{"formula": "CsRbCaH4", "sg": "I4mm", "case": "+4.5% shear strain between [100] and [001]", "xc": "r2SCAN+D4", "static permittivity": 8.2}
{"formula": "strontium dialuminate (SrAl4O7)", "sg": "No. 15", "case": "-1% biaxial strain parallel to (001)", "xc": "DFT-r2SCAN", "static permittivity": 7.1}
{"formula": "Mn2ZrGe4O12", "sg": "No. 125", "xc": "r2SCAN+U and HSE06", "static permittivity": 11.9}
{"formula": "Mn3In2F8", "sg": "C2/m", "xc": "r2SCAN+U+rVV10 and HSE06", "static permittivity": 7.7}
{"formula": "RbLuS2", "sg": "No. 194", "case": "lattice parameters set to RbScS2 values", "xc": "DFT-PBEsol", "static permittivity": 11.2}
{"formula": "La2NTeF", "sg": "No. 119", "xc": "DFT-r2SCAN", "static permittivity": 33.4}
{"formula": "CsKBrI", "sg": "No. 160", "case": "+2% [0001] uniaxial strain, lateral dimensions fixed", "xc": "DFT-PBEsol", "static permittivity": 5.9}
{"formula": "MgZn2F6", "sg": "P-31m", "xc": "r2SCAN+D4", "static permittivity": 6.7}